Computed values

r2SCAN run on tetragonal TaNbC2 (P4/mmm) finished: rms Fermi velocity = 9.04 10⁵ m/s, ħω_p,a = 7.83 eV, plasma energy along the b direction = 7.83 eV, ħω_p,c = 8.02 eV
r2SCAN run on tetragonal Ho5RhAu9 (I4mm) finished: mean atomic volume = 20.1 Å³/atom
PBEsol run on cubic BaYPt4 (F-43m) finished: N(E) within ~0.2 eV of EF = 0.691 states/eV per atom, G_VRH = 59.94 GPa, VRH-averaged elastic modulus E = 159.8 GPa, elastic stiffness c11 = 221.1 GPa, elastic stiffness c12 = 127.8 GPa, elastic stiffness c44 = 70.93 GPa
r2SCAN run on monoclinic Ti6GaC3 (P21/m) finished: carbon 2p occupation number per atom = 3.4, DOS-weighted average of E − EF over occupied C 2p states = -3.42 eV
PBEsol run on orthorhombic Na2FeC5N6H4O3 (Pnnm), under biaxial strain of -3% in the (001) plane, other dimensions fixed (remark: doubtful) finished: direction-averaged hole mass mh (harmonic mean) = 4.741 mₑ
HSE06 run on C20H12N6O2 (P21/c) finished: calculated Eg = 3.12 eV
r2SCAN+rVV10 run on orthorhombic Pa2OBr8 (Immm) finished: electric field gradient Vzz at Pa = 46.4 ×10²¹ V/m², Pa-site field-gradient asymmetry parameter = 0.44, electric field gradient Vzz at O = -1.61 ×10²¹ V/m², O-site field-gradient asymmetry parameter = 0.28, size of the O NMR quadrupolar coupling CQ = 0.995 MHz, highest O NQR frequency = 0.294 MHz
HSE06 run on hexagonal Sm3MnAlS7 (P63), (11-20) surface plane, outermost layer half a layer of S, subsurface S (out of SmS2), Sm, SmS (out of SmS2), half a layer of S and Sm, from the bulk band edges (remark: 4f levels left out) finished: surface electron affinity = 3.71 eV
r2SCAN+rVV10 run on Bi3InTe6 (Cm) finished: bulk modulus B = 30 GPa
r2SCAN run on zircon-type LuPO4 (I41/amd) finished: electronic dielectric constant = 3.17, ε_ion = 5.48, n = 1.78, optical birefringence = 0.094, reflectivity below the band gap = 0.079, electronic polarizability αe = 6.89 Å³ per formula unit; vs experiment: refractive index = 1.855 (at 589 nm, along c)
r2SCAN run on trigonal Ag3SbO4 (P-3m1) finished: formation enthalpy = -0.62 eV atom⁻¹
r2SCAN run on rhombohedral MoSiC2 (R3m) finished: calculated Eg = 0.00 eV